Compound  Space group  Case  Method  Remark  Result
orthorhombic AuGe (gold germanide)  Fddd  -  r²SCAN  -  real dielectric function ε_1(633 nm) -24; imaginary dielectric function ε_2(633 nm) 22
amorphous silicon aluminum oxynitride (Si0.73Al0.27O0.875N0.66)  -  -  r2SCAN+rVV10  a learned potential made the glass  ion-clamped dielectric constant 3.15; static dielectric constant 7.11
monoclinic Hf2CoSi2 (hafnium cobalt silicide)  C2/m  -  r²SCAN  -  shear modulus of elasticity 112 GPa; Young modulus 276 GPa; lateral contraction ratio ν 0.23; mass density 10.2 g/cm³; bulk modulus 173 GPa; universal anisotropy index (5G_V/G_R + K_V/K_R − 6) 0.16
hexagonal Sc-Ru-Ga compound Sc2RuGa3  P63/mmc  -  r²SCAN  -  heat of formation -0.71 eV atom⁻¹
hexagonal Y-Pt-Al compound Y2PtAl3  P63/mmc  -  r²SCAN  -  V/N 19.3 Å³ per atom
Ti2V  P21/m  -  r²SCAN  -  plasma frequency 2.88 eV; RMS Fermi velocity 2.15 ×10⁵ m/s; electrical resistivity times electron MFP 13.9 ×10⁻¹⁶ Ω m²; lowest free-carrier plasma energy 2.55 eV; largest principal plasma frequency 3.27 eV; ρ × λ (best axis) 10.9 ×10⁻¹⁶ Ω m²
tetragonal Hf-Mo-Pt compound Hf2MoPt  P4/mmm  -  GGA-PBEsol  -  DOS near E_F (about ±0.4 eV) 0.641 states/eV per atom
orthorhombic Hf-Ti-In compound Hf3Ti2In  Cmmm  -  r²SCAN  -  electron occupation of the 5p subshell per indium atom 2.6; barycentre of the filled part of the In 5p band referenced to the Fermi energy -2.46 eV
orthorhombic In-Sn-Bi compound In5Sn2Bi  Pbam  -  r²SCAN  -  width of the hyperbolic region 0.00 eV; absorptive part ε_2 of the interband dielectric function averaged from 800 to 2500 nm 80
hexagonal B2Ta  -  T = 600 K  r²SCAN  -  phonon frequency below which 50% of the heat is carried 118 1/cm; phonon frequency below which 90% of the heat is carried 528 1/cm
cubic Zr-Mn-Ru-Rh compound ZrMnRuRh  F-43m  -  r²SCAN  -  average QTAIM charge of Zr 1.62 e; average QTAIM charge of Mn 0.65 e; average QTAIM charge of Ru -1.09 e; average QTAIM charge of Rh -1.19 e
ZrPdSi  Pnma  -  HSE  -  calculated band gap 0.00 eV